First-principles data

formula  symmetry  case  theory  remark  result
monolayer MoSi2N4 on Pb(111)  -  -  r²SCAN+rVV10 with HSE06 band edges  this method failed a lab check: a barrier's change between two contacts, against spectra  electron barrier 0.131 eV; hole barrier 2.246 eV
(CH7N4)(N2SO2F5)  #2  -  r²SCAN+rVV10  -  shear modulus 8 GPa; Young's modulus 20 GPa
(NH4)2S2O5  #62  -  r²SCAN+rVV10  -  mean Bader charge (N) -1.14 e; mean Bader charge (H) 0.50 e; mean Bader charge (S) 2.58 e; mean Bader charge (O) -1.38 e
iron telluride (FeTe)  #67  -  r²SCAN+rVV10 shifted to the HSE06 gap  -  refractive index at long wavelengths 3.41; electronic permittivity 11.6; refractive index at 589 nm 4.60; birefringence at long wavelengths 0.642; birefringence at 589 nm 1.904; onset of direct absorption at 1 per μm 1.18 eV
AgZnF3  R-3  -  r2SCAN meta-GGA  -  mean Bader basin volume (Ag) 19.2 Å³; mean Bader basin volume (Zn) 8.6 Å³; mean Bader basin volume (F) 13.5 Å³
ScTa2Ru2  Cmcm  -  r2SCAN meta-GGA  -  interband ε2 (0.5 eV) 55; interband ε2 (0.75 eV) 34; interband ε2 (1 eV) 35; interband ε2 (1.25 eV) 31; interband ε2 (1.5 eV) 28; interband ε2 (2 eV) 28
barium zinc tin sulfide (BaZnSnS4)  #43  V_{Sn}, Wyck. 16b, frac. coords. 0.07 0.38 0.29  r²SCAN+rVV10 with HSE06 band edges  further charges may be stable  transition level above valence band (+2/0) 1.09 eV; transition level below conduction band (+2/0) 2.32 eV; transition level above valence band (0/-2) 2.34 eV; transition level below conduction band (0/-2) 1.07 eV; transition level above valence band (-2/-3) 2.98 eV; transition level below conduction band (-2/-3) 0.44 eV
Rb2PaAt6  #225  -  r²SCAN+rVV10  -  mean electron mass 6.80 electron masses